compound	symmetry	method	result
Al₃LaGe₂	No. 194	r²SCAN	EFG V_zz (La) -4.36 ×10²¹ V/m²; η_Q(La) 0.00; unsigned quadrupole coupling constant (QCC) of La 21.7 MHz; max. NQR freq. (La) 4.66 MHz; EFG V_zz (Ge) -6.70 ×10²¹ V/m²; η_Q(Ge) 0.00
Y5Pd4Ge6	Immm	r²SCAN	bulk resistivity times mean free path along the axis where the product is largest 69.0 ×10⁻¹⁶ Ω m²